First-principles data

Sc2Fe2Ge3 (space group Cmcm) was studied in r2SCAN (remark: another spin order may be lower), where its total spin moment equals 4.99 μB per formula unit.
Within r2SCAN, CoMn2V3O8 (space group R-3m) (remark: the magnetic order is undecided) is found to have a total spin moment of 0.00 μB per formula unit.
Gd2MgBe2Si2O10 (space group P21/c) was studied in r2SCAN (remark: the magnetic order is undecided), where its total spin moment equals 0.00 μB per formula unit.
PrRhAs (space group I41md) was studied in r2SCAN (remark: 4f moments left out), where its total spin moment equals 0.00 μB per formula unit.
Within PBE, MgFe2O4 (space group I41/amd) is found to have a total spin moment of 0.00 μB per formula unit.
Within r2SCAN, AlGeSe (space group R-3m) is found to have a total spin moment of 0.00 μB per formula unit.
LaCuGeN (space group P4/nmm) was studied in r2SCAN, where its total spin moment equals 0.00 μB per formula unit.
BaW2TeO9 (space group P21) was studied in r2SCAN, where its total spin moment equals 0.00 μB per formula unit.
Within WC, MnFePd3Ni3 (space group Pmmm) (remark: another spin order may be lower) is found to have a total spin moment of 9.69 μB per formula unit.
Within r²SCAN+U, Li2FeW2O8 (space group P-1) is found to have a total spin moment of 0.00 μB per formula unit.
Within PBEsol, Co2Mn (space group I4/mcm) (remark: another spin order may be lower) is found to have a total spin moment of 2.46 μB per formula unit.
Within HSE03, 2H-VS2 (remark: other calculations of this phase find no net moment) is found to have a total spin moment of 1.00 μB per formula unit.
FeCo8 (space group C2/m) was studied in HISS (remark: another spin order may be lower), where its total spin moment equals 18.12 μB per formula unit.
CuVF8 (space group P-1) was studied in r²SCAN+U, where its total spin moment equals 2.0 μB per formula unit.
Hf4C3O2 (space group P-3m1) was studied in r2SCAN, where its total spin moment equals 0.00 μB per formula unit.
Within r²SCANh, β-SnWO4 is found to have a total spin moment of 0.00 μB per formula unit.